Simulation summary

formula, space group, theory, result, observed
Ir₂NiTi, "P4/mmm, no. 123", r²SCAN, E above hull 4 meV atom⁻¹; cohesive energy 6.58 eV per atom; N(EF) 0.54 per eV per atom; unrenormalised electronic heat capacity coefficient 5.04 mJ/(mol K²); density 15.23 g/cm³; ΔHf (incl. SOC) -0.685 eV per atom, -
half-Heusler NiErSb, -, r²SCAN, S_vib at 50 K 10.5 J/(mol K); S_vib at 100 K 37.8 J/(mol K); S_vib at 200 K 81.0 J/(mol K); S_vib at 298 K 108.9 J/(mol K); S_vib at 600 K 160.2 J/(mol K); S_vib at 1000 K 198.0 J/(mol K), -
Pt₂NiGe₄, "R3̄m, no. 166", r²SCAN, E above hull 75 meV atom⁻¹; cohesive energy 4.80 eV per atom; N(EF) 0.35 per eV per atom; unrenormalised electronic heat capacity coefficient 5.74 mJ/(mol K²); density 10.57 g/cm³; ΔHf (incl. SOC) -0.280 eV per atom, -
SnAl₂Y₆, "Immm, no. 71", r²SCAN, E above hull 44 meV atom⁻¹; cohesive energy 4.34 eV per atom; N(EF) 0.67 per eV per atom; unrenormalised electronic heat capacity coefficient 14.31 mJ/(mol K²); density 4.59 g/cm³; ΔHf (incl. SOC) -0.437 eV per atom, -
Na₃As, "P6₃/mmc, no. 194", PBEsol, lowest optical-branch frequency at the BZ center (negative for an imaginary mode) 65.41 cm-1; average linear thermal expansion coefficient at 300 K 28.78 ppm/K; CTE perpendicular to c at 300 K 34.27 ppm/K; linear expansion coefficient α∥c at 300 K 17.80 ppm/K; overall Grueneisen parameter (T = 300 K) 1.286; constant-pressure heat capacity at 300 K 99.16 J/(mol K), "heat capacity = 97.769 J/(mol K) (single crystal, 298.15 K)"
WRh5Ir4, P1, r²SCAN, E above hull 41 meV atom⁻¹; cohesive energy 6.48 eV per atom; N(EF) 0.96 per eV per atom; unrenormalised electronic heat capacity coefficient 22.6 mJ/(mol K²); density 17.31 g/cm³; ΔHf (incl. SOC) -0.122 eV per atom, -
Pb2HgO2Cl2, C2/m, r2SCAN+rVV10, heat capacity Cv at 50 K 74.9 J/(mol K); heat capacity Cv at 100 K 115.5 J/(mol K); heat capacity Cv at 200 K 147.0 J/(mol K); heat capacity Cv at 298 K 159.6 J/(mol K); heat capacity Cv at 600 K 170.1 J/(mol K); heat capacity Cv at 1000 K 172.9 J/(mol K), -
Ga₂BaO₄, "Cmc2₁, no. 36", r²SCAN, heat capacity Cv at 50 K 31.5 J/(mol K); heat capacity Cv at 100 K 69.3 J/(mol K); heat capacity Cv at 200 K 112.7 J/(mol K); heat capacity Cv at 298 K 136.5 J/(mol K); heat capacity Cv at 600 K 162.4 J/(mol K); heat capacity Cv at 1000 K 170.1 J/(mol K), -
CoZn₂, "C2/m, no. 12", PBEsol+DMFT, electronic specific-heat coefficient γ 4.266 mJ/(mol K²), -
Ca2Pd4As3, I-4m2, "r2SCAN, harmonic, at constant volume", "constant-volume heat capacity at 298 K (r2SCAN, harmonic approximation) 214.2 J/(mol K)", -
Ag₄CaP₂, "R3̄m, no. 166", r²SCAN, E above hull 98 meV atom⁻¹; cohesive energy 3.22 eV per atom; N(EF) 0.07 per eV per atom; unrenormalised electronic heat capacity coefficient 1.26 mJ/(mol K²); density 6.73 g/cm³, -
In₃Ag₃Zr₂, "Pmmm, no. 47", r²SCAN, E above hull 70 meV atom⁻¹; cohesive energy 3.60 eV per atom; N(EF) 0.58 per eV per atom; unrenormalised electronic heat capacity coefficient 10.96 mJ/(mol K²); density 8.65 g/cm³, -
BiTiZr, "P4/nmm, no. 129", r²SCAN, E above hull 10 meV atom⁻¹; cohesive energy 4.58 eV per atom; N(EF) 0.65 per eV per atom; unrenormalised electronic heat capacity coefficient 4.62 mJ/(mol K²); density 8.85 g/cm³; ΔHf (incl. SOC) -0.328 eV per atom, -
Cd₂CaSb₂, "P3̄m1, no. 164", r2SCAN+rVV10, heat capacity Cv at 50 K 63.5 J/(mol K); heat capacity Cv at 100 K 101.0 J/(mol K); heat capacity Cv at 200 K 118.0 J/(mol K); heat capacity Cv at 298 K 121.5 J/(mol K); heat capacity Cv at 600 K 124.0 J/(mol K); heat capacity Cv at 1000 K 124.5 J/(mol K), -
Fe₈LaSr₇O₂₄, "Pm3̄m, no. 221", r2SCAN+U, E above hull 0.0 meV atom⁻¹; N(EF) 0.09 per eV per atom; unrenormalised electronic heat capacity coefficient 8.0 mJ/(mol K²); density 5.71 g/cm³, -
ZnSrS₂, "Pnma, no. 62", "PET-MAD, harmonic, on a structure that the potential relaxed and DFT didn't", upper edge divided by lower edge of the lowest-frequency gap in the phonon spectrum computed with a machine-learning force field (1 without a gap) 1.03; zero-point energy from a machine-learned potential 32.2 meV atom⁻¹; vibrational entropy at 298 K by a learned potential 134.4 J/(mol K), -